Task: estimate the DFT-HSE06 result for BiPoBr [P-3m1].
Answer: calculated smallest direct gap 1.15 eV

Q: What does PET-OMAD-S (machine-learned potential) give for wurtzite BeO [P63mc] (at 3 GPa) (remark: without LO-TO splitting)?
A: The highest optical phonon frequency at Γ is 873 cm⁻¹.
When BeO (bromellite, P63mc) at ambient pressure is measured, the highest zone-centre phonon is 1097 cm⁻¹ (Raman).

Task: estimate the DFT-PBE result for Hf3Si [Pm-3m].
Answer: density 11.99 g/cc, formation energy with respect to competing phases 280 meV per atom, energy of cohesion 6.22 eV atom⁻¹ and N(EF) 0.72 per eV per atom

Task: estimate the r2SCAN+rVV10 result for Li2BaSb2 [No. 139].
Answer: density 4.89 g/cc, formation energy with respect to competing phases -31 meV per atom and energy of cohesion 3.16 eV atom⁻¹

Task: estimate the DFT-PBE result for LaCoAl4 [No. 51].
Answer: net magnetic moment μ 0.0 Bohr magnetons per atom

Q: What does DFT-r2SCAN give for Rb2ThO3 [No. 12]?
A: The formation energy is -2.7 eV atom⁻¹.

Q: What does DFT-r2SCAN give for K2BaSnSe4 [I-42m]?
A: The net magnetic moment μ is 0.0 Bohr magnetons per atom.

Q: What does LAK give for Mg2SiO4 [No. 227] (uniaxial strain ∥ [001]: +2.4%, transverse dimensions constant)?
A: The effective mass of electrons is 0.39 m_0.